{"compound": "CsBiTeO6", "space_group": "P312", "method": "r²SCAN", "Te–O nearest-neighbor distance [Å]": 1.95, "Bi–O nearest-neighbor distance [Å]": 2.12, "Cs–O nearest-neighbor distance [Å]": 3.09}
{"compound": "AgCaSi", "space_group": "P-6m2, No. 187", "method": "r²SCAN", "Ag–Si nearest-neighbor distance [Å]": 2.60, "Ca–Si nearest-neighbor distance [Å]": 2.93, "Ca–Ag nearest-neighbor distance [Å]": 3.14}
{"compound": "Ba2FeO6Zr", "space_group": "Fm-3m, No. 225", "method": "r²SCAN+U", "Fe–O nearest-neighbor distance [Å]": 1.98, "Zr–O nearest-neighbor distance [Å]": 2.09, "Ba–O nearest-neighbor distance [Å]": 2.88}
{"compound": "Ga2Pd4Sr3", "space_group": "C2/m, No. 12", "method": "r²SCAN", "Pd–Ga nearest-neighbor distance [Å]": 2.55, "Sr–Pd nearest-neighbor distance [Å]": 3.10}
{"compound": "Al3N4Sc", "space_group": "Cm, No. 8", "method": "r²SCAN", "Al–N nearest-neighbor distance [Å]": 1.86, "Sc–N nearest-neighbor distance [Å]": 2.01}
{"compound": "AlCrFe2", "space_group": "P4mm, No. 99", "method": "r²SCAN", "Fe–Cr nearest-neighbor distance [Å]": 2.42, "Fe–Al nearest-neighbor distance [Å]": 2.51}
{"compound": "Ba4Sr5Zn2", "space_group": "P2/m, No. 10", "method": "r²SCAN", "shortest Zn–Zn distance [Å]": 3.19, "Ba–Zn nearest-neighbor distance [Å]": 3.41, "Sr–Zn nearest-neighbor distance [Å]": 3.69, "shortest Sr–Sr distance [Å]": 4.01}
{"compound": "In5Mg", "space_group": "Cmmm, No. 65", "method": "r²SCAN", "shortest In–In distance [Å]": 3.23, "Mg–In nearest-neighbor distance [Å]": 3.23}